tetragonal Ga3Nb5 (space group I4/mcm) / r2SCAN (remark: metallic, and in good metals electrons carry most of the heat) / Pugh ratio (K/G): 2.08 / longitudinal sound velocity: 5.89 km/s / transverse wave speed cT: 3.19 km/s / average sound speed v_avg: 3.56 km/s / Debye temperature (ΘD): 413 K / κ_min: 1.0 W/(m K)
orthorhombic CoKCs2F6 (space group Immm) / r2SCAN+U / Pugh ratio (K/G): 2.42 / longitudinal sound velocity: 3.80 km/s / transverse wave speed cT: 1.96 km/s / average sound speed v_avg: 2.20 km/s / Debye temperature (ΘD): 249 K / κ_min: 0.62 W/(m K)
orthorhombic In5AgMg6 (space group Cmmm) / r2SCAN (remark: metallic, and in good metals electrons carry most of the heat) / Pugh ratio (K/G): 2.67 / longitudinal sound velocity: 3.80 km/s / transverse wave speed cT: 1.90 km/s / average sound speed v_avg: 2.13 km/s / Debye temperature (ΘD): 227 K / κ_min: 0.54 W/(m K)
AmO2 (space group Fm-3m) / r2SCAN / Pugh ratio (K/G): 2.74 / longitudinal sound velocity: 4.94 km/s / transverse wave speed cT: 2.45 km/s / average sound speed v_avg: 2.75 km/s / Debye temperature (ΘD): 348 K / κ_min: 0.99 W/(m K)
Y6GaSn2 (space group P-62m) / r2SCAN (remark: metallic, and in good metals electrons carry most of the heat) / Pugh ratio (K/G): 1.52 / longitudinal sound velocity: 4.60 km/s / transverse wave speed cT: 2.72 km/s / average sound speed v_avg: 3.02 km/s / Debye temperature (ΘD): 294 K / κ_min: 0.60 W/(m K)
rhombohedral Al6InAg2Ca3 (space group R-3m) / r2SCAN (remark: metallic, and in good metals electrons carry most of the heat) / Pugh ratio (K/G): 1.62 / longitudinal sound velocity: 5.43 km/s / transverse wave speed cT: 3.16 km/s / average sound speed v_avg: 3.51 km/s / Debye temperature (ΘD): 380 K / κ_min: 0.86 W/(m K)
rhombohedral Ga3Ni4Mg (space group R-3m) / r2SCAN (remark: metallic, and in good metals electrons carry most of the heat) / Pugh ratio (K/G): 2.64 / longitudinal sound velocity: 5.31 km/s / transverse wave speed cT: 2.66 km/s / average sound speed v_avg: 2.99 km/s / Debye temperature (ΘD): 386 K / κ_min: 1.1 W/(m K)
La2ZnPdO6 (space group P21/c) / r2SCAN / Pugh ratio (K/G): 2.68 / longitudinal sound velocity: 5.74 km/s / transverse wave speed cT: 2.86 km/s / average sound speed v_avg: 3.21 km/s / Debye temperature (ΘD): 413 K / κ_min: 1.2 W/(m K)
hexagonal gadolinium disilicide (space group P6/mmm) / r2SCAN (remark: metallic, and in good metals electrons carry most of the heat) / Pugh ratio (K/G): 2.35 / longitudinal sound velocity: 4.77 km/s / transverse wave speed cT: 2.48 km/s / average sound speed v_avg: 2.78 km/s / Debye temperature (ΘD): 308 K / κ_min: 0.75 W/(m K)
hexagonal Al2Rh3Y (space group P6/mmm) / r2SCAN (remark: metallic, and in good metals electrons carry most of the heat) / Pugh ratio (K/G): 1.94 / longitudinal sound velocity: 5.95 km/s / transverse wave speed cT: 3.28 km/s / average sound speed v_avg: 3.66 km/s / Debye temperature (ΘD): 426 K / κ_min: 1.1 W/(m K)
monoclinic VBa5N5 (space group C2/m) / r2SCAN+rVV10 / Pugh ratio (K/G): 2.27 / longitudinal sound velocity: 3.23 km/s / transverse wave speed cT: 1.70 km/s / average sound speed v_avg: 1.90 km/s / Debye temperature (ΘD): 194 K / κ_min: 0.43 W/(m K)
monoclinic Ba2AgB2O6 (space group C2/m) / r2SCAN / Pugh ratio (K/G): 2.51 / longitudinal sound velocity: 4.45 km/s / transverse wave speed cT: 2.27 km/s / average sound speed v_avg: 2.54 km/s / Debye temperature (ΘD): 312 K / κ_min: 0.85 W/(m K)